Simulation summary

Within r2SCAN+rVV10, Si2O3NH in P21 is found to have a unit cell volume (14 atoms) of 161.4 Å³ and a volume per atom of 11.53 Å³.

lanthanum aluminum germanide (LaAl2Ge2) in No. 164 was studied in DFT (PBEsol), where its volume of the unit cell equals 110.0 Å³, its number of formula units Z equals 1 and its volume per atom equals 22.00 Å³.

Within r2SCAN+U, LiNiAsO4 in No. 74 is found to have a unit cell volume (28 atoms) of 269.9 Å³.

indium aluminum gallium arsenide (In2Al5GaAs8) in No. 44 was studied in DFT (r2SCAN), where its unit cell volume equals 773.1 Å³ and its number of atoms in the cell equals 32.

Cs3SO4F in P-43m was studied in SevenNet-l3i5 (machine-learned potential), where its volume of the conventional unit cell (9 atoms) equals 217.5 Å³ and its volume per atom equals 24.17 Å³.

CdHg3Te4 in P-43m was studied in Stillinger-Weber (force field), where its unit cell volume equals 270.1 Å³, its number of formula units Z equals 1 and its volume per atom equals 33.77 Å³.

intermetallic ScPdNiGa in No. 216 was studied in DFT (PBEsol), where its unit cell volume equals 232.1 Å³, its number of atoms in the cell equals 16 and its volume per atom equals 14.51 Å³.

thorium osmium carbide (Th3OsC3) in No. 63 was studied in DFT (r2SCAN), where its cell volume equals 510.4 Å³ and its number of formula units Z equals 4.